{"formula": "In7Pt2Ca", "sg": "I4/mmm", "xc": "r2SCAN meta-GGA", "energy above the convex hull [meV per atom]": 5, "cohesive energy Ec [eV/atom]": 3.56, "density of states at the Fermi energy [per eV per atom]": 0.30, "bare electronic specific heat coefficient γ [mJ/(mol K²)]": 7.1, "density [g/cm3]": 8.85, "E_form (SOC) [eV/atom]": -0.531}
{"formula": "rhodium monosilicide (RhSi)", "sg": "P2_1/c", "xc": "r2SCAN meta-GGA", "energy above the convex hull [meV per atom]": 24, "cohesive energy Ec [eV/atom]": 5.88, "density of states at the Fermi energy [per eV per atom]": 0.07, "bare electronic specific heat coefficient γ [mJ/(mol K²)]": 0.34, "density [g/cm3]": 8.25, "experiment": "RhSi (cubic, P213): density = 8.51 g/cm³"}